{"compound": "Ga2SnS", "space_group": "I-42d", "method": "r²SCAN+SOC", "unit cell volume (Z = 4) [Å³]": 399.8}
{"compound": "cubic BaIrAs", "space_group": "P2_13, #198", "method": "r²SCAN+rVV10", "unit cell volume [Å³]": 296.4, "number of formula units Z": 4}
{"compound": "monoclinic MgGeO3", "space_group": "C2/m, #12", "method": "MACE-MPA-0+D3(BJ) (machine-learned potential)", "cell volume V [Å³]": 221.1, "number of formula units Z": 4, "volume per atom [Å³]": 11.06}
{"compound": "trigonal Sn2Ge3C", "space_group": "P3m1, #156", "method": "MACE-MPA-0 (machine-learned potential)", "unit cell volume [Å³]": 136.1, "number of atoms in the cell": 6, "volume per atom [Å³]": 22.68}
{"compound": "monoclinic LiCuZn4Al2O8", "space_group": "Pm, #6", "method": "r2SCAN", "volume of the conventional unit cell [Å³]": 178.9, "number of atoms in the cell": 16, "volume per atom [Å³]": 11.18}
{"compound": "orthorhombic Sr2MnInS5", "space_group": "Cmc2_1, #36", "method": "r2SCAN", "unit cell volume [Å³]": 856.4, "number of atoms in the cell": 36, "volume per atom [Å³]": 23.79}
{"compound": "rhombohedral Rb3AuSeS", "space_group": "R3c, #161", "method": "PBEsol", "conventional cell volume (hexagonal axes, Z = 6) [Å³]": 1308}
{"compound": "cubic SrFe4P12", "space_group": "Im-3, #204", "method": "r2SCAN", "cell volume V [Å³]": 478.4, "number of atoms in the cell": 34}
{"compound": "tetragonal InBiSe2", "space_group": "P4/mmm, #123", "method": "PBEsol", "unit cell volume (4 atoms) [Å³]": 105.9}
{"compound": "monoclinic ErCl3", "space_group": "C2/m, #12", "method": "r2SCAN", "volume of the unit cell (16 atoms) [Å³]": 498.1}
{"compound": "Heusler ZrAu2In", "method": "LDA", "unit-cell volume [Å³]": 294.8, "number of atoms in the cell": 16, "volume per atom [Å³]": 18.43}
{"compound": "monoclinic Y3Ni2Zn4", "space_group": "C2/m, #12", "method": "r2SCAN", "unit-cell volume (18 atoms) [Å³]": 339.3, "volume per atom [Å³]": 18.85}
{"compound": "hexagonal B6N5P", "space_group": "P-6m2, #187", "method": "PBE+D3(BJ)", "unit cell volume (Z = 1) [Å³]": 121.9, "volume per atom [Å³]": 10.16}
{"compound": "Cr2GeC MAX phase", "space_group": "P63/mmc", "method": "r2SCAN", "unit cell volume [Å³]": 95.36, "number of atoms in the cell": 8}
{"compound": "BiAsSb2S6", "space_group": "Cm", "method": "PET-OMat-S+D3(BJ) (machine-learned potential)", "cell volume V (20 atoms) [Å³]": 471.2}
{"compound": "chalcopyrite CuBS2", "method": "LDA", "volume of the conventional unit cell (16 atoms) [Å³]": 216.1, "volume per atom [Å³]": 13.51}
{"compound": "rhombohedral Co4PtRh3", "space_group": "R3m, #160", "method": "PBEsol", "unit-cell volume (hexagonal axes, 24 atoms) [Å³]": 298.0, "volume per atom [Å³]": 12.41}
{"compound": "orthorhombic Al5AsSe4", "space_group": "Immm, #71", "method": "HSE06", "unit cell volume [Å³]": 388.1, "number of atoms in the cell": 20}
{"compound": "La2Pb2S3OCl2", "space_group": "Pm", "method": "PBEsol", "unit cell volume [Å³]": 292.7, "number of atoms in the cell": 10}
{"compound": "Ag4Si", "space_group": "Cmmm", "method": "HSE06", "cell volume (10 atoms) [Å³]": 181.6}
{"compound": "LuNbO4", "space_group": "Cmmm", "method": "r2SCAN", "conventional cell volume (12 atoms) [Å³]": 154.0, "volume per atom [Å³]": 12.84}
{"compound": "orthorhombic EuDy2S4", "space_group": "Pnma, #62", "method": "r2SCAN", "cell volume V (Z = 4) [Å³]": 670.0}
{"compound": "orthorhombic SrV2O6", "space_group": "C222, #21", "method": "r2SCAN", "unit-cell volume [Å³]": 779.8, "number of formula units Z": 6}
{"compound": "orthorhombic ordered Ga0.5Al0.5As", "space_group": "C222, #21", "method": "PBE", "unit cell volume [Å³]": 567.6, "number of atoms in the cell": 24}